First-principles data

Within PBE0, AlC3In2N3Si3 (P31m, no. 157) is found to have a unit cell volume of 140.7 Å³ and a number of formula units Z of 1.
Al4CaCo4N8Sr (P1, no. 1) was studied in GGA-PBEsol, where its unit cell volume equals 194.1 Å³ and its number of formula units Z equals 1.
InNdSr2 (Fm-3m, no. 225) was studied in GGA-PBE, where its unit cell volume equals 606.9 Å³, its number of atoms in the cell equals 16 and its volume per atom equals 37.93 Å³.
AlFe6Ge (R-3m, no. 166) was studied in r²SCAN, where its unit cell volume (hexagonal axes, 24 atoms) equals 288.0 Å³.
Within r²SCAN, CaGe2Ir2 (I4/mmm, no. 139) is found to have a unit cell volume (10 atoms) of 179.2 Å³.
N2OSiTi (Cc, no. 9) was studied in DFT-LDA, where its unit cell volume equals 277.4 Å³, its number of formula units Z equals 4 and its volume per atom equals 13.87 Å³.
A15 V3Ge (Pm-3n) was studied in GGA-PBEsol, where its unit cell volume equals 104.1 Å³ and its number of formula units Z equals 2.
Within r2SCAN+rVV10, Cl6Cs2GaSb (Fm-3m, no. 225) is found to have a unit cell volume of 1262 Å³, a number of atoms in the cell of 40 and a volume per atom of 31.56 Å³.
Within GGA-PBEsol, KScSe2 (P-3m1, no. 164) is found to have a unit cell volume of 102.0 Å³ and a number of formula units Z of 1.
Within GGA-PBEsol, Sn7S2Se5 (C2/m) is found to have a unit cell volume (28 atoms) of 712.3 Å³.
Ba2O3SSr2 (I4/mmm, no. 139) was studied in MACE-MPA-0+D3(BJ) (machine-learned potential), where its unit cell volume (16 atoms) equals 360.5 Å³.
Within HSE, barium nickel trioxide (Pn-3, no. 201) is found to have a unit cell volume (Z = 12) of 757.2 Å³.
BiGeRbS4 (P2_1/c, no. 14) was studied in MS2, where its unit cell volume equals 773.9 Å³, its number of formula units Z equals 4 and its volume per atom equals 27.64 Å³.
IrLaSr (P2_1/m, no. 11) was studied in r²SCAN, where its unit cell volume (Z = 2) equals 192.9 Å³ and its volume per atom equals 32.15 Å³.
Pd3Ru2 (R-3m, no. 166) was studied in r²SCAN, where its unit cell volume (hexagonal axes) equals 214.5 Å³ and its number of atoms in the cell equals 15.
Within MACE-MPA-0 (machine-learned potential), AsBaNi2P (I4mm, no. 107) is found to have a unit cell volume of 192.9 Å³ and a number of atoms in the cell of 10.
Within r²SCAN, InLuOS (Cmme, no. 67) is found to have a unit cell volume (16 atoms) of 306.9 Å³ and a volume per atom of 19.18 Å³.
Within r²SCAN, Ru2TaTm (Fm-3m, no. 225) is found to have a unit cell volume (16 atoms) of 269.1 Å³.
Within GGA-PBEsol, Nb2TaW3 (P2/m, no. 10) is found to have a unit cell volume of 98.68 Å³ and a number of atoms in the cell of 6.
Within PET-MAD-S 1.6 (machine-learned potential), K2Sn2O3 (I213) is found to have a unit cell volume of 582.4 Å³ and a number of atoms in the cell of 28.
Within GGA-PBEsol, GeVY (P4/nmm, no. 129) is found to have a unit cell volume (6 atoms) of 113.1 Å³.
Within PET-MAD-S 1.6 (machine-learned potential), AuIn3 (Pmm2) is found to have a unit cell volume (Z = 1) of 94.62 Å³.
elemental silicon (Ia-3, no. 206) was studied in WC, where its unit cell volume (16 atoms) equals 289.2 Å³ and its volume per atom equals 18.07 Å³.
As3Nb2P (Cm, no. 8) was studied in PET-OMAD-S (machine-learned potential), where its unit cell volume equals 207.5 Å³ and its number of atoms in the cell equals 12.
As2InNa (P-42_1m, no. 113) was studied in r2SCAN+rVV10, where its unit cell volume (Z = 2) equals 205.5 Å³ and its volume per atom equals 25.69 Å³.
Within HSE12, Ge8TaV2W (P-1, no. 2) is found to have a unit cell volume (Z = 1) of 177.3 Å³.
VSe5 (C2) was studied in r2SCAN+rVV10, where its unit cell volume equals 295.2 Å³ and its number of formula units Z equals 2.
diindium trioxide (Fdd2, no. 43) was studied in GGA-PBEsol, where its unit cell volume equals 490.2 Å³, its number of atoms in the cell equals 40 and its volume per atom equals 12.25 Å³.
MnNiP (P-62m) was studied in GGA-PBEsol, where its unit cell volume (9 atoms) equals 98.54 Å³ and its volume per atom equals 10.95 Å³.
FrRb2Ag3Bi2 (R-3m) was studied in B1WC, where its unit cell volume (hexagonal axes, 24 atoms) equals 842.9 Å³.
Within r²SCAN, H6HfMn (R-3m, no. 166) is found to have a unit cell volume (hexagonal axes) of 157.3 Å³, a number of atoms in the cell of 24 and a volume per atom of 6.552 Å³.
Ca4Fe14O25 (P321, no. 150) was studied in r2SCAN+U, where its unit cell volume (43 atoms) equals 495.8 Å³ and its volume per atom equals 11.53 Å³.